Simulation summary

crystal, symmetry, theory, result
Al4Ti2Hf, "I4/mmm, no. 139", DFT-r2SCAN, volume of the conventional unit cell 237.3 Å³; number of formula units Z 2; volume per atom 16.95 Å³
GaInAuTi, "Pmmm, no. 47", DFT-HSE06, cell volume V 70.35 Å³; number of formula units Z 1; volume per atom 17.59 Å³
TbPrO2Te, "P4/mmm, no. 123", DFT-r2SCAN, volume of the unit cell (10 atoms) 206.1 Å³
NbAgRb2O4, "I-42m, no. 121", DFT-r2SCAN, unit cell volume (Z = 2) 329.0 Å³
TbMo6Se8, R-3, DFT-r2SCAN, "conventional cell volume (hexagonal axes, 45 atoms) 927.0 Å³"
NiTa7, "Im-3m, no. 229", WC, unit cell volume 269.1 Å³; number of atoms in the cell 16; volume per atom 16.82 Å³
KY(CO3)2, C2/c, DFT-r2SCAN, unit cell volume 520.0 Å³; number of formula units Z 4
AuKTe2, "P4/mbm, no. 127", DFT-HSE06, cell volume (8 atoms) 278.5 Å³; volume per atom 34.81 Å³
Ti5BSn3, "P63/mcm, no. 193", SevenNet-0 (machine-learned potential), unit-cell volume (Z = 2) 312.1 Å³
MnNi5, Cmmm, DFT-PBEsol, volume of the unit cell 127.8 Å³; number of atoms in the cell 12
rubidium hexafluorobismuthate, "R-3, no. 148", DFT-PBEsol, "unit cell volume (hexagonal axes, Z = 3) 419.2 Å³; volume per atom 17.47 Å³"
ordered Mg2.75Zn0.25PN, "P1, no. 1", DFT-r2SCAN, unit cell volume 285.6 Å³; number of atoms in the cell 20
VTaCN, P-6m2, MACE-MPA-0 (machine-learned potential), cell volume V (Z = 1) 46.65 Å³; volume per atom 11.66 Å³
aktashite (Hg3Cu6As4S12), -, DFT-PBE, unit-cell volume (hexagonal axes) 1594 Å³; number of atoms in the cell 75
WTiO5, "P-1, no. 2", r²SCAN+rVV10, cell volume 154.8 Å³; number of atoms in the cell 14; volume per atom 11.06 Å³
Bi2Sb2Se3Te3, "Pm, no. 6", DFT-PBE, unit cell volume 334.5 Å³; number of formula units Z 1
InBr3, C2/m, r²SCAN+rVV10, cell volume V (Z = 4) 494.9 Å³
β-Pb3P2O8, -, DFT (LDA), unit-cell volume (hexagonal axes) 500.7 Å³; number of formula units Z 3; volume per atom 12.84 Å³
Zr4C5, "I4/m, no. 87", MACE-MPA-0 (machine-learned potential), cell volume V (Z = 2) 266.5 Å³
AuCu9Ca2, "Pmmm, no. 47", DFT-r2SCAN, unit cell volume (Z = 1) 183.0 Å³
SbInO3, "Pnma, no. 62", DFT-r2SCAN, unit-cell volume (20 atoms) 269.5 Å³; volume per atom 13.48 Å³
Ca6MoO8, Fm-3m, DFT-r2SCAN, unit cell volume (60 atoms) 847.8 Å³; volume per atom 14.13 Å³
Mo3Pt5, Pmm2, DFT-HSE06, cell volume 121.4 Å³; number of formula units Z 1
Co3Ta, "P63/mmc, no. 194", DFT-PBEsol, unit cell volume 92.41 Å³; number of atoms in the cell 8
SnNiAg2, "Pmmn, no. 59", DFT-PBE, volume of the conventional unit cell 138.4 Å³; number of atoms in the cell 8
L10 CoPt, P4/mmm, r²SCAN+rVV10, unit cell volume (Z = 1) 26.40 Å³
Sr2Ba2SO3, "I4/mmm, no. 139", DFT-HSE06, unit cell volume (16 atoms) 362.9 Å³; volume per atom 22.68 Å³
spinel copper(II) gallate, "Fd-3m, no. 227", SOGGA, unit cell volume 576.0 Å³; number of formula units Z 8
AlPt4Eu2Si3, "P-4m2, no. 115", DFT-r2SCAN, conventional cell volume 180.3 Å³; number of formula units Z 1
In8AuAg3, "P422, no. 89", HSE03, unit cell volume 272.7 Å³; number of atoms in the cell 12
MgZn2Se3, P3m1, DFT-PBEsol, cell volume V 141.1 Å³; number of atoms in the cell 6; volume per atom 23.51 Å³
Ta2SnO6, "P-31m, no. 162", r²SCAN+rVV10, unit cell volume (9 atoms) 125.0 Å³